First-principles data

Within DFT (r2SCAN), AlPtRuFe (#216) is found to have a μ0M of 0.97 T and a spin polarisation at the Fermi level of -49 %.
Li3TaO4 (Pmn21) was studied in DFT (r2SCAN), where its elastic constant C11 equals 123 GPa, its elastic constant C12 equals 49.8 GPa, its elastic constant C13 equals 51.8 GPa, its elastic constant C22 equals 116 GPa, its elastic constant C23 equals 50.2 GPa and its elastic constant C33 equals 63.7 GPa.
SrMgInSn2 (I-4m2) was studied in DFT (r2SCAN), where its enthalpy of formation equals -0.42 eV per atom.
IrNaRb₂Br₆ (#164) was studied in r2SCAN+rVV10, where its elastic constant C11 equals 33.8 GPa, its elastic constant C12 equals 10.2 GPa, its elastic constant C13 equals 3.0 GPa, its elastic constant C33 equals 18.1 GPa, its elastic constant C44 equals 1.6 GPa and its elastic constant C14 equals 1.5 GPa.
Within DFT (r2SCAN), RhLi₄SbO₆ (#5) (at 300 K) is found to have a phonon thermal conductivity along the a axis of 3.9 W/(m K), a lattice contribution to the b-axis thermal conductivity of 3.8 W/(m K) and a LTC along the c-axis of 3.0 W/(m K).
Within DFT (r2SCAN), Ga₈AuY₂ (#123) is found to have a K0 of 77 GPa.
Cr₂TiZrGe₂ (#11) (double counting: fixed, bands: pbesol, kelvin: 300) was studied in PBEsol+DMFT at 300 K with a fixed double counting, where its magnetic-ion contribution to the states at the poorer edge of the DMFT gap (0 if there is no gap or a wide band sets it) equals 0.00 %.
Y3ScMg12 (P4/mmm) was studied in DFT (r2SCAN), where its electric field gradient (EFG) Vzz at scandium nuclei equals -1.32 ×10²¹ V/m², its η of the EFG at Sc equals 0.00, its abs(CQ) for Sc equals 7.03 MHz and its maximum scandium nuclear quadrupole resonance (NQR) frequency equals 1.51 MHz.
Within r2SCAN+rVV10, I41/amd Mo2N(001) on Ia-3 Sc2O3(100) (remark: this method failed a lab check: work of separation) is found to have a work per unit area to separate the interface into two free surfaces of 1.63 J/m2.
Fe2P-type Pt₂Ge was studied in r2SCAN + SOC (remark: The undoped crystal's own electrons and holes change the coefficient by 10 μV/K or more up to 10²¹ per cm³ at 300 K, up to 10²¹ at 600 K and up to 10²¹ at 900 K, and the second set's often at heavier doping and lower temperature too. Those values hang on the overlap, and on giving electrons and holes the same relaxation time. HSE06 gives these bands no gap), where its intrinsic a-axis thermopower at 300 K equals 2 uV/K, its intrinsic a-axis thermopower at 600 K equals 4 uV/K, its intrinsic a-axis thermopower at 900 K equals 5 uV/K, its intrinsic c-axis thermopower at 300 K equals 4 uV/K, its intrinsic c-axis thermopower at 600 K equals 8 uV/K and its intrinsic c-axis thermopower at 900 K equals 12 uV/K.
Within r2SCAN+U, Cr₂Mn₃Ge₃O₁₂ garnet is found to have a T_Curie of 16 K, a mean-field estimate of the ordering temperature of 29 K, a Weiss constant θ of 14 K, a spin-wave bandwidth of 11 meV, a magnon stiffness of 3.8 meV Å² and an exchange stiffness of 0.15 pJ/m. In experiments on it, the Curie temperature is 3.68 K (garnet).
Within r2SCAN + SOC, electrons in Sr2PdTiO6 (I4/m) (remark: The undoped crystal's own electrons and holes change the coefficient by 10 μV/K or more up to 10¹⁸ per cm³ at 900 K, and the second set's often at heavier doping and lower temperature too. Those values hang on the gap, and on giving electrons and holes the same relaxation time. r2SCAN usually makes a gap too narrow. HSE06 gives these bands a gap of 2.27 eV) is found to have a highest power factor normalised by the relaxation time at 300 K with a Seebeck coefficient of magnitude no less than 100 microvolts per K of 25 ×10¹⁰ W/(m K² s).
Tl3PmBi2S6 (C2/m) was studied in r2SCAN+rVV10, where its enthalpy of formation equals -0.90 eV per atom.
Within r2SCAN+rVV10, Y₅Se₂S₅ (#12) is found to have a volume per atom of 23.6 Å³ per atom.
Al₃PtCa₂ (#194) was studied in DFT (r2SCAN), where its density of states at the Fermi energy including spin-orbit interaction equals 0.38 per eV per atom and its binding energy per atom relative to free atoms (SOC included) equals 4.09 eV per atom.
MnTi₁₀Sb₅ (#97) was studied in DFT (r2SCAN), where its slope of ln(magnetic moment) vs. ln(volume) equals 2.59 and its incompressibility K equals 118 GPa.
Within DFT (r2SCAN), HfZrPd4In2 (P-6m2) is found to have a L* (CIELAB colour) of 73, a CIELAB a* of -7, a CIELAB yellow-blue coordinate b* of -4 and a CIE 1976 a,b chroma of 8.
A dilute Si impurity in ω-Hf was studied in DFT (r2SCAN) (remark: it replaces Hf), where its heat of solution ΔH_sol from the pure element equals -0.69 eV and its volume change of the host lattice equals -7.3 Å³ per solute atom.
C10H20O7 (P-1) was studied in r2SCAN+rVV10, where its valence-band separation Ev1 − Ev2 equals 0.05 eV.
Within r2SCAN+rVV10 with HSE06 band edges, a tellurium-on-gallium antisite defect in GaSc₃Te₆ (#36) (remark: further charges may be stable) is found to have a transition level (−/+) above Ev of 0.09 eV and a transition level (−/+) below Ec of 0.97 eV.
CaSbF₆ (#148) was studied in DFT (r2SCAN), where its electric field gradient (EFG) Vzz at calcium nuclei equals -0.47 ×10²¹ V/m², its η of the EFG at Ca equals 0.14, its abs(CQ) for Ca equals 0.466 MHz, its maximum calcium nuclear quadrupole resonance (NQR) frequency equals 0.100 MHz, its electric field gradient (EFG) Vzz at antimony nuclei equals -0.69 ×10²¹ V/m² and its η of the EFG at Sb equals 0.01.
K2PtSe2 (Immm) (at 300 K) was studied in r2SCAN+rVV10, where its κL equals 3.2 W/(m K), its isotopically pure lattice thermal conductivity equals 3.2 W/(m K), its lattice thermal conductivity including grain-boundary scattering (100 nm grains) equals 2.2 W/(m K), its lattice contribution to the thermal diffusivity equals 2.1 mm²/s, its ρc_v equals 1.51 MJ/(m³ K) and its anharmonic phonon linewidth as a percentage of phonon frequency (weighted by heat capacity) equals 2.2.
Within DD-RSH-CAM, a hafnium interstitial in SnHfO₄ (#65) is found to have a transition level (2+/4+) above Ev of 3.55 eV and a transition level (2+/4+) below Ec of 1.86 eV.
A cadmium-on-arsenic antisite defect in CaAl2Si2-type Cd₂BaAs₂ (#164) was studied in hybrid DFT (HSE06) (remark: further charges may be stable), where its acceptor level (−/0) above Ev equals 0.87 eV and its acceptor level (−/0) below Ec equals 0.11 eV.
Ru₂ZrMgH₆ (#225) was studied in DFT (r2SCAN), where its enthalpy of formation equals -0.21 eV per atom.
Within r2SCAN+rVV10 with HSE06 band edges, the MgF₂(100) (P4₂/mnm)/MgSe₂(100) (Pa3̄) interface is found to have a ΔEv (MgF₂ relative to MgSe₂) of -5.78 eV and a ΔEc (MgF₂ relative to MgSe₂) of 1.19 eV.
Within DFT (r2SCAN), Zr₄HfSc (#71) is found to have a shear modulus G of 61.1 GPa, an elastic modulus of 151 GPa, a Poisson's ratio σ of 0.23, a volumetric mass density of 7.17 g/cc, an incompressibility K of 94.6 GPa and an A^U of 0.27.
Within DFT (r2SCAN), Pd₃Na₂O₄ (#71) is found to have a volume per atom of 12.2 Å³ per atom.
CuY₂Ge₄O₁₂ (#2) (at 300 K) was studied in DFT (r2SCAN), where its frequency at which the normalised accumulated lattice thermal conductivity for 100 nm crystallites reaches 50% equals 73 cm-1 and its frequency at which the normalised accumulated lattice thermal conductivity for 100 nm crystallites reaches 90% equals 247 cm-1.
Within DFT (PBEsol), a lead substitutional on indium (site 2 of 2) in In₂Zn₃Se₆ (#146) (1 in 6) (remark: doubtful) is found to have a total magnetization of the cell of 0.250 μB and a largest on-site spin moment of 0.033 μB.
Al on Hf's site next to Al on Hf's site in HfZrO4 (Pc) (an ordered alloy) was studied in hybrid DFT (HSE06) (remark: the host may rearrange around Al_Hf–Al_Hf(0)), where its transition level (2−/0) above Ev equals 1.70 eV and its transition level (2−/0) below Ec equals 3.89 eV.
YRhPdSi2 (I-4m2) was studied in DFT (r2SCAN), where its average Bader charge of Y equals 1.77 e, its average Bader charge of Rh equals -0.97 e, its average Bader charge of Pd equals -0.86 e and its average Bader charge of Si equals 0.03 e.